Computed values

* Y2Pt3Ge (#166): r²SCAN mean Bader basin volume (Y) 14.6 Å³, mean Bader basin volume (Pt) 21.8 Å³, mean Bader basin volume (Ge) 16.1 Å³
* CsLiHgF4 (#11): r²SCAN mean Bader basin volume (Cs) 34.7 Å³, mean Bader basin volume (Li) 2.8 Å³, mean Bader basin volume (Hg) 17.9 Å³, mean Bader basin volume (F) 15.6 Å³
* Sc5Ru2 (#15): r²SCAN mean Bader basin volume (Sc) 14.1 Å³, mean Bader basin volume (Ru) 37.5 Å³
* Ag2Au3 (C2/m): r²SCAN mean Bader basin volume (Ag) 15.8 Å³, mean Bader basin volume (Au) 18.5 Å³
* Ca3Y3Pd4 (#38): r²SCAN mean Bader basin volume (Ca) 16.3 Å³, mean Bader basin volume (Y) 19.7 Å³, mean Bader basin volume (Pd) 34.4 Å³
* Fe3NiP2 (#26): r²SCAN mean Bader basin volume (Fe) 9.7 Å³, mean Bader basin volume (Ni) 10.3 Å³, mean Bader basin volume (P) 13.1 Å³
* trigonal FeGa2S4: r2SCAN+rVV10 mean Bader basin volume (Fe) 10.6 Å³, mean Bader basin volume (Ga) 12.6 Å³, mean Bader basin volume (S) 26.0 Å³
* CsP4H7 (#1): r²SCAN mean Bader basin volume (Cs) 38.6 Å³, mean Bader basin volume (P) 24.4 Å³, mean Bader basin volume (H) 10.6 Å³
* AgPO3 (#14): r²SCAN mean Bader basin volume (Ag) 20.1 Å³, mean Bader basin volume (P) 2.8 Å³, mean Bader basin volume (O) 14.4 Å³
* CsPb(CO3)2 (C2/c): r²SCAN mean Bader basin volume (Cs) 34.0 Å³, mean Bader basin volume (Pb) 19.9 Å³, mean Bader basin volume (C) 3.4 Å³, mean Bader basin volume (O) 16.6 Å³
* YThPt6 (#123): r²SCAN mean Bader basin volume (Y) 12.4 Å³, mean Bader basin volume (Th) 17.2 Å³, mean Bader basin volume (Pt) 19.0 Å³
* ErTmO2Se (#11): r²SCAN mean Bader basin volume (Er) 13.9 Å³, mean Bader basin volume (Tm) 13.6 Å³, mean Bader basin volume (O) 12.9 Å³, mean Bader basin volume (Se) 35.3 Å³